Computed values

Bi2ZnB2O7 [Pba2] by revTPSS → elastic constant C33 168 GPa, elastic constant C44 54.3 GPa, elastic constant C66 43.7 GPa
ZnPd5Hf [P4/mmm] by r²SCAN → states at Fermi level with spin-orbit coupling 0.35 per eV per atom
Ir4FeSr2Ge3 [P-4m2], +1.5% uniaxial strain along [110], other dimensions held by MGGAC → net magnetic moment 0.4 μB per atom
Rh4Si3As [Pm] by r2SCAN+rVV10 → shear modulus 100 GPa, Young's modulus 258.1 GPa
La2MgSnO6 [P21/c] by r2SCAN+U → volume 13 Å³ per atom
MnFe4Pt4Ni [P4mm] by SevenNet-0 (machine-learned potential) (remark: not the ground state) → formation energy -0.1 eV per atom
ScYN2 [R-3m] by HSE → calculated smallest direct gap 1.733 eV
2H-WSe2 [P63/mmc], defect pair of the W vacancy and the W vacancy by HSE (remark: v_W–v_W(-3) may not be converged) → net spin moment (charge -3) 1 μB
Ti5Si3 [P63/mcm] by r²SCAN → percent change of axes for 1 percent of volume (a) 0.30, percent change of axes for 1 percent of volume (c) 0.40
CdPtRb2 [Cmcm] by r²SCAN → calculated band gap 0.0 eV
oxammite (C2H10N2O5) by rVV10 → hole mass (harmonic mean over directions) 4.369 m_e
Bi2NdK3Se6 [C2/m] by r2SCAN+rVV10 → mean Bader charge (K) 0.80 e, mean Bader charge (Nd) 1.89 e, mean Bader charge (Bi) 1.20 e, mean Bader charge (Se) -1.11 e
YSi2 [P6/mmm] by LDA → density of states within about 0.2 eV of the Fermi level 0.579 states/eV per atom, mean Fermi velocity 6.937 10⁵ m/s
PtPd2CaB [P4mm] by r²SCAN → states at Fermi level with spin-orbit coupling 0.28 per eV per atom
LiAlGe [F-43m] by r²SCAN → distance to the next valence band 0.00 eV
L12 Pd3Sn [Pm-3m] by PBE+D3 → formation energy -0.5 eV per atom
Ag3PO4 [Pmn21] by r²SCAN → spontaneous polarisation 3.8 μC/cm², switching barrier upper bound 36.0 meV/atom, polar well depth upper bound 36.0 meV/atom, non-polar reference's energy above the crystal 36.0 meV/atom
Ga2Ba3Sb4 [C2/m] by r2SCAN with spin–orbit coupling (remark: The undoped crystal's own electrons and holes change the coefficient by 10 μV/K or more up to 10²⁰ per cm³ at 300 K, up to 10²¹ at 600 K and up to 10²¹ at 900 K, and the second set's often at heavier doping and lower temperature too. Those values, of which some even have their sign reversed, hang on the overlap, and on giving electrons and holes the same relaxation time. r2SCAN can close a real gap. HSE06 gives these bands no gap) → undoped conductivity over relaxation time (best conducting, 300 K) 42 ×10¹⁸ per Ω m s, undoped conductivity over relaxation time (best conducting, 600 K) 49 ×10¹⁸ per Ω m s, undoped conductivity over relaxation time (best conducting, 900 K) 57 ×10¹⁸ per Ω m s, undoped conductivity over relaxation time (second, 300 K) 23 ×10¹⁸ per Ω m s, undoped conductivity over relaxation time (second, 600 K) 24 ×10¹⁸ per Ω m s, undoped conductivity over relaxation time (second, 900 K) 26 ×10¹⁸ per Ω m s
NiZrP2 [P4/nmm] by r²SCAN → permittivity at 633 nm (ε1) -0.44, permittivity at 633 nm (ε2) 22
MgRb2CsBr5 [Immm], -1.5% biaxial strain in the (100) plane by r2SCAN+D3(BJ) (remark: without LO-TO splitting) → highest zone-center phonon frequency 229 cm⁻¹
C13H22O2 [Cc] by r2SCAN+rVV10 → electron mass (at 4° from a) 5.4 m_e, electron mass (along b) 5.6 m_e, electron mass (at 4° from the normal to the ab plane) 23 m_e
Pd5CoFe2 [Pbam] by r²SCAN → mean Bader charge (Fe) 0.76 e, mean Bader charge (Co) 0.32 e, mean Bader charge (Pd) -0.37 e
Al4TiO8 [C2/m] by r²SCAN → strongest infrared line 590 cm-1, strongest infrared line's intensity 2305 km/mol, total infrared intensity 13136 km/mol, highest polar longitudinal frequency 928 cm-1
K3VO10S2 [P21], hole transport by HSE06 with spin–orbit coupling (remark: The holes are so heavy that they may hop rather than move in bands, which the calculation assumes) → Seebeck coefficient at 300 K (doping 1e+18 per cm³) 776 μV/K, Seebeck coefficient at 300 K (doping 1e+19 per cm³) 577 μV/K, Seebeck coefficient at 300 K (doping 1e+20 per cm³) 378 μV/K, Seebeck coefficient at 300 K (doping 1e+21 per cm³) 171 μV/K
AmTeO5 [P-1] by r²SCAN → net magnetic moment 0.0 μB per atom
Ba3Si2P4 [C2/c] by r2SCAN+rVV10 → isochoric specific heat at 298 K 0.342 J/(g K)
BaSn(PO4)2 [C2/m], Al on Sn's site by r2SCAN with HSE06 band edges (remark: further charges may be stable) → unpaired electrons (charge 0) 1, unpaired electrons (charge -1) 0.00
SrZn3 [R-3m] by r²SCAN → resistivity at 300 K 17 μΩ cm
InPd5 [P-62m] by r²SCAN → states at the Fermi level per eV per atom of its element (Pd 4d) 0.69, states at the Fermi level per eV per atom of its element (In 5s) 0.074, states at the Fermi level per eV per atom of its element (In 5p) 0.18
Ca3Ni4Si4 [I-43m] by r²SCAN → states at the Fermi level 0.60 per eV per atom
wolframite-type TaGaO4 (010) surface, 16.7 Å film by LDA → surface ionization energy 7.8 eV
MgSn2HgS4 [P2/m] by TASK → calculated band gap 0.0 eV